[r2SCAN meta-GGA] Ga3PAsSb (space group P3m1): unit-cell volume = 286.2 Å³, number of atoms in the cell = 12, volume per atom = 23.85 Å³
[BLYP] TlAgSe2 (thallium silver selenide) (space group P-31m): unit cell volume = 867.1 Å³, number of formula units Z = 6
[MACE-MPA-0 (machine-learned potential)] KLaMoO4 (potassium lanthanum molybdenum oxide) (space group I4mm): volume of the unit cell (Z = 2) = 207.6 Å³, volume per atom = 14.83 Å³
[SCC-DFTB (tight binding)] Ag (space group R-3m): unit cell volume (hexagonal axes, 9 atoms) = 173.6 Å³
[r2SCAN meta-GGA] MgCu3S2Te2 (space group R3m): volume of the conventional unit cell (hexagonal axes, Z = 3) = 530.9 Å³
[DFT-LDA] Ge2SbGaS5 (space group P3m1): unit cell volume = 174.6 Å³, number of atoms in the cell = 9
[EAM (force field)] Au-Cu compound Au6Cu (space group R-3m): volume of the conventional unit cell (hexagonal axes, Z = 3) = 336.3 Å³, volume per atom = 16.01 Å³
[r²SCAN+D3(BJ)] LaOI (space group P4/nmm): unit-cell volume (Z = 2) = 157.8 Å³, volume per atom = 26.29 Å³
[SevenNet-l3i5 (machine-learned potential)] La2ScAlO6 (lanthanum scandium aluminum oxide) (space group P4/mmm): unit cell volume (10 atoms) = 123.0 Å³, volume per atom = 12.30 Å³
[r2SCAN meta-GGA] Pb3CrO6 (lead chromium oxide) (space group Cmc2_1): unit cell volume = 693.6 Å³, number of atoms in the cell = 40
[PET-OMat-S (machine-learned potential)] HgIn2S4 (mercury indium sulfide) (space group I-4): unit cell volume (Z = 2) = 380.2 Å³, volume per atom = 27.16 Å³
[DFT (PBEsol)] CeIrSb (cerium iridium antimonide) (space group Pnma): unit cell volume = 256.1 Å³, number of formula units Z = 4
[DFT (PBEsol)] Sc4TaP5 (scandium tantalum phosphide) (space group Immm): unit cell volume (20 atoms) = 348.1 Å³, volume per atom = 17.41 Å³
[PET-OMat-S (machine-learned potential)] Pd4AuGaP (palladium gold gallium phosphide) (space group P4/mmm): cell volume (7 atoms) = 109.1 Å³, volume per atom = 15.59 Å³
[rev-vdW-DF2] orthorhombic SiS2 (space group Ibam): unit cell volume = 289.4 Å³, number of atoms in the cell = 12
[HSE06+D3] CIN (space group Pmmn): unit cell volume = 173.8 Å³, number of atoms in the cell = 6, volume per atom = 28.97 Å³
[SevenNet-l3i5 (machine-learned potential)] Sn2FeTe2F2 (space group P-4m2): volume of the conventional unit cell = 140.8 Å³, number of atoms in the cell = 7
[HSE06 hybrid DFT] Mg-Y-Ir compound MgYIr4 (space group F-43m): unit-cell volume = 407.1 Å³, number of formula units Z = 4, volume per atom = 16.96 Å³
[r2SCAN meta-GGA] Ca5Mg (space group P-62m): conventional cell volume (Z = 1) = 234.1 Å³
[DFT (PBE)] MnFePt6 (space group P4/mmm): volume of the conventional unit cell = 120.3 Å³, number of atoms in the cell = 8
[DFT (PBEsol)] Cs2TlBiCl6 (cesium thallium bismuth chloride) (space group Fm-3m): cell volume = 1443 Å³, number of formula units Z = 4
[r2SCAN meta-GGA] MgGeSi (space group Cmcm): conventional cell volume = 226.4 Å³, number of formula units Z = 4
[DFT (PBEsol)] Tl2Ag2SnS4 (thallium silver tin sulfide) (space group Ibam): unit cell volume (Z = 4) = 860.4 Å³
[r2SCAN meta-GGA] Ga2Al2As3Sb (space group Cmm2): unit cell volume = 389.6 Å³, number of atoms in the cell = 16, volume per atom = 24.35 Å³
[vdW-DF2] Mn-Co compound Mn3Co (space group P6_3/mmc): unit cell volume (Z = 2) = 89.26 Å³
[rSCAN] Fe3CuN (space group Pm-3m): cell volume (Z = 1) = 54.43 Å³
[PBE+D3(BJ)] Tl2Ga2SSe3 (space group P3m1): volume of the conventional unit cell = 211.8 Å³, number of formula units Z = 1, volume per atom = 26.47 Å³
[DFT (PBEsol)] PtPd5GeSi2 (space group Amm2): unit-cell volume = 257.9 Å³, number of formula units Z = 2, volume per atom = 14.33 Å³
[DFT (PBE)] MgZn2O3 (magnesium zinc oxide) (space group P6_3mc): unit cell volume = 147.9 Å³, number of formula units Z = 2, volume per atom = 12.32 Å³
[HSE06 hybrid DFT] CaLaZr2O6 (calcium lanthanum zirconium oxide) (space group R32): unit cell volume (hexagonal axes) = 405.4 Å³, number of atoms in the cell = 30, volume per atom = 13.51 Å³
[r²SCAN+D4] Ca2CdZnSe4 (space group Amm2): cell volume (16 atoms) = 477.8 Å³
[DFT (PBE)] BaCaGe (barium calcium germanide) (space group Pnma): cell volume = 405.4 Å³, number of formula units Z = 4